Task: estimate the r2SCAN+rVV10 shifted to the HSE06 gap result for zirconium diselenide (ZrSe₂) (P6₃mc).
Answer: theoretical onset above band gap 0.73 eV, onset of direct absorption at 10 per μm 1.97 eV, direct absorption at 589 nm 14 per μm and efficiency of an ideal solar cell 0.5 μm thick by direct absorption 13.5 %

Task: estimate the r2SCAN+U shifted to the HSE06 gap result for MoTiNiO₆ (P4₂nm).
Answer: theoretical onset above band gap 0.20 eV, onset of direct absorption at 10 per μm 3.01 eV, direct absorption at 589 nm 0.00 per μm and efficiency of an ideal solar cell 0.5 μm thick by direct absorption 6.3 %

Task: estimate the r2SCAN+U shifted to the HSE06 gap result for ordered MnIn₀.₅Ga₀.₅O₃ (R3).
Answer: theoretical onset above band gap 0.16 eV, onset of direct absorption at 10 per μm 1.99 eV, direct absorption at 589 nm 22 per μm and efficiency of an ideal solar cell 0.5 μm thick by direct absorption 23.2 %

Task: estimate the r2SCAN shifted to the HSE06 gap result for AuAgP₃ (C2/m).
Answer: theoretical onset above band gap 0.86 eV, onset of direct absorption at 10 per μm 2.03 eV, direct absorption at 589 nm 13 per μm and efficiency of an ideal solar cell 0.5 μm thick by direct absorption 8.4 %

Task: estimate the r2SCAN+U shifted to the HSE06 gap result for FeSe₄O₁₀ (Pnc2).
Answer: theoretical onset above band gap 0.00 eV, onset of direct absorption at 10 per μm 0.58 eV, direct absorption at 589 nm 5.5 per μm and efficiency of an ideal solar cell 0.5 μm thick by direct absorption 16.6 %

Q: What does r2SCAN shifted to the HSE06 gap give for RuNaRbO₃ (C2/c)?
A: The theoretical onset above band gap is 0.21 eV, the onset of direct absorption at 10 per μm is 2.90 eV, the direct absorption at 589 nm is 0.00 per μm and the efficiency of an ideal solar cell 0.5 μm thick by direct absorption is 12.0 %.

Q: What does r2SCAN shifted to the HSE06 gap give for IrCd₂Na₂O₆ (C2/m)?
A: The theoretical onset above band gap is 0.06 eV, the onset of direct absorption at 10 per μm is 1.83 eV, the direct absorption at 589 nm is 57 per μm and the efficiency of an ideal solar cell 0.5 μm thick by direct absorption is 28.8 %.

Q: What does r2SCAN+rVV10 shifted to the HSE06 gap give for Tl2LaPrS4 (P2/m) (remark: 4f levels left out)?
A: The theoretical onset above band gap is 0.78 eV, the onset of direct absorption at 10 per μm is 3.82 eV, the direct absorption at 589 nm is 0.00 per μm and the efficiency of an ideal solar cell 0.5 μm thick by direct absorption is 2.7 %.

Q: What does r2SCAN shifted to the HSE06 gap give for Ir₂Cs₃O₆ (R-3)?
A: The theoretical onset above band gap is 0.01 eV, the onset of direct absorption at 10 per μm is 1.23 eV, the direct absorption at 589 nm is 12 per μm and the efficiency of an ideal solar cell 0.5 μm thick by direct absorption is 30.6 %.

Task: estimate the r2SCAN shifted to the HSE06 gap + SOC result for BiSrK (Pnma).
Answer: theoretical onset above band gap 0.16 eV, onset of direct absorption at 10 per μm 2.00 eV, direct absorption at 589 nm 14 per μm and efficiency of an ideal solar cell 0.5 μm thick by direct absorption 26.7 %

Q: What does r2SCAN shifted to the HSE06 gap give for ZrCu₂TeSeS (C2/m)?
A: The theoretical onset above band gap is 0.33 eV, the onset of direct absorption at 10 per μm is 1.46 eV, the direct absorption at 589 nm is 14 per μm and the efficiency of an ideal solar cell 0.5 μm thick by direct absorption is 13.1 %.

Q: What does r2SCAN+rVV10 shifted to the HSE06 gap give for Na₈As₂Po (Immm)?
A: The theoretical onset above band gap is 0.25 eV, the onset of direct absorption at 10 per μm is 2.35 eV, the direct absorption at 589 nm is 7.4 per μm and the efficiency of an ideal solar cell 0.5 μm thick by direct absorption is 19.1 %.

Q: What does r2SCAN shifted to the HSE06 gap give for NpAg₂Na₂Se₄ (C2/m)?
A: The theoretical onset above band gap is 0.34 eV, the onset of direct absorption at 10 per μm is 2.31 eV, the direct absorption at 589 nm is 4.1 per μm and the efficiency of an ideal solar cell 0.5 μm thick by direct absorption is 22.8 %.

Q: What does r2SCAN shifted to the HSE06 gap give for SnSr₂ (Pnma)?
A: The theoretical onset above band gap is 0.23 eV, the onset of direct absorption at 10 per μm is 1.46 eV, the direct absorption at 589 nm is 64 per μm and the efficiency of an ideal solar cell 0.5 μm thick by direct absorption is 15.7 %.

Task: estimate the r2SCAN shifted to the HSE06 gap result for barium americate (BaAmO₃) (Imma).
Answer: theoretical onset above band gap 0.48 eV, onset of direct absorption at 10 per μm 2.77 eV, direct absorption at 589 nm 0.00 per μm and efficiency of an ideal solar cell 0.5 μm thick by direct absorption 12.2 %

Q: What does r2SCAN+rVV10 shifted to the HSE06 gap give for Sr₃SiO (Imma)?
A: The theoretical onset above band gap is 0.05 eV, the onset of direct absorption at 10 per μm is 1.31 eV, the direct absorption at 589 nm is 23 per μm and the efficiency of an ideal solar cell 0.5 μm thick by direct absorption is 17.3 %.

Task: estimate the r2SCAN shifted to the HSE06 gap result for CuFrF₅ (Immm).
Answer: theoretical onset above band gap 0.07 eV, onset of direct absorption at 10 per μm 2.57 eV, direct absorption at 589 nm 0.00 per μm and efficiency of an ideal solar cell 0.5 μm thick by direct absorption 11.0 %

Task: estimate the r2SCAN+rVV10 shifted to the HSE06 gap result for H₂Cl₂Br₂ (P-1).
Answer: theoretical onset above band gap 0.21 eV, onset of direct absorption at 10 per μm 4.56 eV, direct absorption at 589 nm 0.00 per μm and efficiency of an ideal solar cell 0.5 μm thick by direct absorption 0.3 %

Q: What does r2SCAN shifted to the HSE06 gap + SOC give for CuLuPbS₃ (Cmcm)?
A: The theoretical onset above band gap is 0.40 eV, the onset of direct absorption at 10 per μm is 2.63 eV, the direct absorption at 589 nm is 0.00 per μm and the efficiency of an ideal solar cell 0.5 μm thick by direct absorption is 11.5 %.

Task: estimate the r2SCAN shifted to the HSE06 gap result for Pu₂SrRb₂O₇ (I4/mmm).
Answer: theoretical onset above band gap 0.23 eV, onset of direct absorption at 10 per μm 3.36 eV, direct absorption at 589 nm 0.00 per μm and efficiency of an ideal solar cell 0.5 μm thick by direct absorption 8.8 %

Task: estimate the r2SCAN shifted to the HSE06 gap result for PuPb₂RbO₆ (R3).
Answer: theoretical onset above band gap 0.21 eV, onset of direct absorption at 10 per μm 2.64 eV, direct absorption at 589 nm 0.00 per μm and efficiency of an ideal solar cell 0.5 μm thick by direct absorption 11.3 %

Task: estimate the r2SCAN shifted to the HSE06 gap + SOC result for BiSiSe3 (R-3).
Answer: theoretical onset above band gap 0.25 eV, onset of direct absorption at 10 per μm 1.84 eV, direct absorption at 589 nm 19 per μm and efficiency of an ideal solar cell 0.5 μm thick by direct absorption 21.1 %

Task: estimate the r2SCAN shifted to the HSE06 gap result for GdCrS3 (Pnma).
Answer: theoretical onset above band gap 0.69 eV, onset of direct absorption at 10 per μm 2.10 eV, direct absorption at 589 nm 10 per μm and efficiency of an ideal solar cell 0.5 μm thick by direct absorption 17.7 %

Task: estimate the r2SCAN+U shifted to the HSE06 gap result for CoZnRb₆O₅ (Cm).
Answer: theoretical onset above band gap 0.37 eV, onset of direct absorption at 10 per μm 3.93 eV, direct absorption at 589 nm 0.00 per μm and efficiency of an ideal solar cell 0.5 μm thick by direct absorption 8.2 %